Simulation summary

the Mg-Pd-In compound Mg5PdIn in P4/mmm was studied in HSEsol, where its conventional cell volume (7 atoms) equals 145.6 Å³ and its volume per atom equals 20.80 Å³.

Within r2SCAN meta-GGA, calcium silver bismuth arsenide (Ca2Ag2BiAs) in P21/m is found to have a conventional cell volume of 288.1 Å³ and a number of formula units Z of 2.